Experiment gives CdSiAs2 (I-42d) an electronic permittivity of 11.6 (in the basal plane).
Q: What does r²SCAN give for CdSiAs2 (I-42d) (remark: a coarse k-mesh leaves it low)?
A: The ion-clamped dielectric constant is 10.5.

Q: What does HSE give for RuTa2O7F (No. 65)?
A: The high-frequency relative permittivity is 8.76, the refractive index is 2.96, the optical anisotropy Δn is 1.787, the sub-bandgap reflectance is 0.245 and the electronic polarizability αe is 22.2 Å³ per formula unit.

Q: What does r2SCAN and r2SCAN+rVV10 give for Sr5Se7 (No. 2)?
A: The high-frequency relative permittivity is 5.20, the lattice contribution to the permittivity ε_latt is 6.64, the refractive index is 2.28, the optical anisotropy Δn is 0.441, the sub-bandgap reflectance is 0.152 and the electronic polarizability αe is 52.5 Å³ per formula unit.

Q: What does r2SCANh give for NaTaWO6 (No. 143)?
A: The high-frequency relative permittivity is 3.68, the lowest zone-center optical phonon frequency is 107 cm-1 and the highest zone-centre vibrational frequency including the LO shift is 872 cm-1.

Q: What does r²SCAN give for Na12Sr2Ca(CN2)9 (No. 164)?
A: The high-frequency relative permittivity is 2.99, the minimum optical vibrational frequency is 71 cm-1, the highest zone-centre vibrational frequency including the LO shift is 2144 cm-1 and the Pekar factor 1/ε∞ − 1/ε_0 is 0.232.

Q: What does HSE give for NaI·2H2O (P-1)?
A: The high-frequency relative permittivity is 2.53, the refractive index is 1.59, the optical anisotropy Δn is 0.032, the sub-bandgap reflectance is 0.052 and the electronic polarizability αe is 9.52 Å³ per formula unit.

Q: What does HSE give for CaInF3 (No. 160)?
A: The high-frequency relative permittivity is 2.96, the refractive index is 1.72, the optical anisotropy Δn is 0.027, the sub-bandgap reflectance is 0.070 and the electronic polarizability αe is 8.30 Å³ per formula unit.